Calculations on Y2ScSe4 (space group Imma) with r2SCAN+rVV10 yield an E_above_hull of 21 meV/atom, a cohesive energy of the solid of 5.48 eV per atom, a N(EF) of 0.28 per eV per atom, a band value of the electronic specific heat coefficient of 4.69 mJ/(mol K²) and a mass density of 5.12 g/cm^3.
Calculations on YMnSi2 (space group Pnma) with r2SCAN yield an E_above_hull of 0.0 meV/atom, a cohesive energy of the solid of 4.83 eV per atom, a N(EF) of 0.55 per eV per atom, a band value of the electronic specific heat coefficient of 5.16 mJ/(mol K²) and a mass density of 4.77 g/cm^3.
Calculations on MgCo2Al3 (space group P4/mmm) with r2SCAN yield an E_above_hull of 77 meV/atom, a cohesive energy of the solid of 3.98 eV per atom, a N(EF) of 0.33 per eV per atom, a band value of the electronic specific heat coefficient of 4.62 mJ/(mol K²) and a mass density of 4.49 g/cm^3.
Calculations on Fe2Pd9Te (space group P4/mmm) with r2SCAN yield an E_above_hull of 47 meV/atom, a cohesive energy of the solid of 4.20 eV per atom, a N(EF) of 0.70 per eV per atom, a band value of the electronic specific heat coefficient of 19.7 mJ/(mol K²), a mass density of 10.9 g/cm^3 and a DFT+SOC formation energy of -0.153 eV per atom.
With r2SCAN, we obtain for Mg2Pd4InSb (space group R-3m) an E_above_hull of 10 meV/atom, a cohesive energy of the solid of 3.75 eV per atom, a N(EF) of 0.33 per eV per atom, a band value of the electronic specific heat coefficient of 6.16 mJ/(mol K²), a mass density of 8.79 g/cm^3 and a DFT+SOC formation energy of -0.649 eV per atom.
Calculations on Sc6In3Ga (space group P21/m) with r2SCAN yield an E_above_hull of 70 meV/atom, a cohesive energy of the solid of 3.89 eV per atom, a N(EF) of 0.69 per eV per atom, a band value of the electronic specific heat coefficient of 16.2 mJ/(mol K²) and a mass density of 5.14 g/cm^3.
With r2SCAN+rVV10, we obtain for SrTe3 (space group P4/mmm) an E_above_hull of 98 meV/atom, a cohesive energy of the solid of 3.29 eV per atom, a N(EF) of 0.30 per eV per atom, a band value of the electronic specific heat coefficient of 2.88 mJ/(mol K²), a mass density of 5.63 g/cm^3 and a DFT+SOC formation energy of -0.922 eV per atom.
With r2SCAN, we obtain for Sr4Zn3In (space group Pmm2) an E_above_hull of 39 meV/atom, a cohesive energy of the solid of 2.02 eV per atom, a N(EF) of 0.84 per eV per atom, a band value of the electronic specific heat coefficient of 15.92 mJ/(mol K²) and a mass density of 4.22 g/cm^3.
With r2SCAN, we obtain for Ag6AuSn2 (space group C2/c) an E_above_hull of 74 meV/atom, a cohesive energy of the solid of 2.98 eV per atom, a N(EF) of 0.28 per eV per atom, a band value of the electronic specific heat coefficient of 5.94 mJ/(mol K²), a mass density of 10.47 g/cm^3 and a DFT+SOC formation energy of 0.044 eV per atom.
Calculations on Sc2GeN (space group P6_3/mmc) with r2SCAN yield an E_above_hull of 100 meV/atom, a cohesive energy of the solid of 5.62 eV per atom, a N(EF) of 0.27 per eV per atom, a band value of the electronic specific heat coefficient of 2.52 mJ/(mol K²) and a mass density of 4.78 g/cm^3.
Calculations on Sr2La3CoFe4O15 (space group R3m) with r2SCAN+U yield an E_above_hull of 23 meV/atom, a N(EF) of 0.04 per eV per atom, a band value of the electronic specific heat coefficient of 2.5 mJ/(mol K²) and a mass density of 6.41 g/cm^3.
With r2SCAN, we obtain for MnPd6Ag (space group P4/mmm) an E_above_hull of 14 meV/atom, a cohesive energy of the solid of 4.04 eV per atom, a N(EF) of 0.91 per eV per atom, a band value of the electronic specific heat coefficient of 17.12 mJ/(mol K²) and a mass density of 10.96 g/cm^3.
Calculations on tau-Nb2Co21B6 with r2SCAN yield an E_above_hull of 22 meV/atom, a cohesive energy of the solid of 5.34 eV per atom, a N(EF) of 0.71 per eV per atom, a band value of the electronic specific heat coefficient of 48.7 mJ/(mol K²) and a mass density of 8.65 g/cm^3.
Calculations on Ti5V8 (space group R-3m) with r2SCAN yield an E_above_hull of 134 meV/atom, a cohesive energy of the solid of 4.56 eV per atom, a N(EF) of 1.32 per eV per atom, a band value of the electronic specific heat coefficient of 40.4 mJ/(mol K²) and a mass density of 5.45 g/cm^3.
With r2SCAN, we obtain for Zr2InGa (space group P4/mmm) an E_above_hull of 59 meV/atom, a cohesive energy of the solid of 4.67 eV per atom, a N(EF) of 0.57 per eV per atom, a band value of the electronic specific heat coefficient of 5.40 mJ/(mol K²) and a mass density of 7.51 g/cm^3.
With r2SCAN+rVV10, we obtain for Rb2Cr2TiTe6 (space group C2/m) an E_above_hull of 18 meV/atom, a cohesive energy of the solid of 3.44 eV per atom, a N(EF) of 0.07 per eV per atom, a band value of the electronic specific heat coefficient of 1.9 mJ/(mol K²), a mass density of 5.07 g/cm^3 and a DFT+SOC formation energy of -0.795 eV per atom.
With r2SCAN, we obtain for Ti4InC2Sb (space group P-6m2) an E_above_hull of 33 meV/atom, a cohesive energy of the solid of 5.64 eV per atom, a N(EF) of 0.36 per eV per atom, a band value of the electronic specific heat coefficient of 6.88 mJ/(mol K²), a mass density of 6.26 g/cm^3 and a DFT+SOC formation energy of -0.775 eV per atom.
With r2SCAN, we obtain for Sc2RhPt5 (space group Pbam) an E_above_hull of 1 meV/atom, a cohesive energy of the solid of 6.29 eV per atom, a N(EF) of 0.82 per eV per atom, a band value of the electronic specific heat coefficient of 15.52 mJ/(mol K²), a mass density of 15.58 g/cm^3 and a DFT+SOC formation energy of -1.025 eV per atom.
With r2SCAN, we obtain for Ti2In (space group I4/mmm) an E_above_hull of 0.0 meV/atom, a cohesive energy of the solid of 4.15 eV per atom, a N(EF) of 0.63 per eV per atom, a band value of the electronic specific heat coefficient of 4.47 mJ/(mol K²) and a mass density of 6.28 g/cm^3.
Calculations on Pt3In8Ga (space group Pm-3m) with r2SCAN yield an E_above_hull of 0.0 meV/atom, a cohesive energy of the solid of 3.73 eV per atom, a N(EF) of 0.34 per eV per atom, a band value of the electronic specific heat coefficient of 9.7 mJ/(mol K²), a mass density of 9.75 g/cm^3 and a DFT+SOC formation energy of -0.464 eV per atom.
Calculations on BaIr2Al5 (space group Immm) with r2SCAN yield an E_above_hull of 0.0 meV/atom, a cohesive energy of the solid of 5.02 eV per atom, a N(EF) of 0.39 per eV per atom, a band value of the electronic specific heat coefficient of 7.44 mJ/(mol K²), a mass density of 6.51 g/cm^3 and a DFT+SOC formation energy of -0.738 eV per atom.
With r2SCAN+U, we obtain for Ag3Ni2PtO6 (space group C2/m) an E_above_hull of 0.0 meV/atom, a N(EF) of 0.44 per eV per atom, a band value of the electronic specific heat coefficient of 12.4 mJ/(mol K²), a mass density of 8.23 g/cm^3 and a DFT+SOC formation energy of -0.777 eV per atom.
Calculations on Pd3Cu2Ag (space group P4/mmm) with r2SCAN yield an E_above_hull of 14 meV/atom, a cohesive energy of the solid of 3.92 eV per atom, a N(EF) of 0.47 per eV per atom, a band value of the electronic specific heat coefficient of 6.72 mJ/(mol K²) and a mass density of 10.82 g/cm^3.
With r2SCAN, we obtain for LaNiRuB2 (space group I-4m2) an E_above_hull of 11 meV/atom, a cohesive energy of the solid of 5.99 eV per atom, a N(EF) of 0.39 per eV per atom, a band value of the electronic specific heat coefficient of 4.55 mJ/(mol K²) and a mass density of 7.36 g/cm^3.
With r2SCAN, we obtain for Pt5Au3 (space group Cmmm) an E_above_hull of 67 meV/atom, a cohesive energy of the solid of 4.77 eV per atom, a N(EF) of 0.88 per eV per atom, a band value of the electronic specific heat coefficient of 16.64 mJ/(mol K²), a mass density of 20.24 g/cm^3 and a DFT+SOC formation energy of 0.057 eV per atom.
With r2SCAN, we obtain for Y6Zn2Bi (space group Immm) an E_above_hull of 72 meV/atom, a cohesive energy of the solid of 3.70 eV per atom, a N(EF) of 0.62 per eV per atom, a band value of the electronic specific heat coefficient of 13.23 mJ/(mol K²), a mass density of 5.73 g/cm^3 and a DFT+SOC formation energy of -0.362 eV per atom.
Calculations on Nb2Ru4Zn3 (space group P-3m1) with r2SCAN yield an E_above_hull of 27 meV/atom, a cohesive energy of the solid of 5.00 eV per atom, a N(EF) of 0.31 per eV per atom, a band value of the electronic specific heat coefficient of 6.57 mJ/(mol K²) and a mass density of 10.02 g/cm^3.
With r2SCAN+rVV10, we obtain for NaPaSe2 (space group R-3m) an E_above_hull of 32 meV/atom, a cohesive energy of the solid of 4.84 eV per atom, a N(EF) of 0.41 per eV per atom, a band value of the electronic specific heat coefficient of 3.92 mJ/(mol K²), a mass density of 6.74 g/cm^3 and a DFT+SOC formation energy of -1.489 eV per atom.
Calculations on BiNi2Te3 (space group P-3m1) with r2SCAN+rVV10 yield an E_above_hull of 16 meV/atom, a cohesive energy of the solid of 3.52 eV per atom, a N(EF) of 0.58 per eV per atom, a band value of the electronic specific heat coefficient of 8.22 mJ/(mol K²), a mass density of 8.50 g/cm^3 and a DFT+SOC formation energy of -0.208 eV per atom.
Calculations on CaYMg2Au4 (space group P4/mmm) with r2SCAN yield an E_above_hull of 34 meV/atom, a cohesive energy of the solid of 3.66 eV per atom, a N(EF) of 0.52 per eV per atom, a band value of the electronic specific heat coefficient of 9.84 mJ/(mol K²), a mass density of 9.71 g/cm^3 and a DFT+SOC formation energy of -0.755 eV per atom.
Calculations on DyMgIn (space group P-62m) with r2SCAN yield an E_above_hull of 0.0 meV/atom, a N(EF) of 0.13 per eV per atom, a band value of the electronic specific heat coefficient of 0.93 mJ/(mol K²) and a mass density of 6.63 g/cm^3.
With r2SCAN, we obtain for Sc2NiIr (space group P4/mmm) an E_above_hull of 16 meV/atom, a cohesive energy of the solid of 5.77 eV per atom, a N(EF) of 0.45 per eV per atom, a band value of the electronic specific heat coefficient of 4.28 mJ/(mol K²), a mass density of 8.75 g/cm^3 and a DFT+SOC formation energy of -0.800 eV per atom.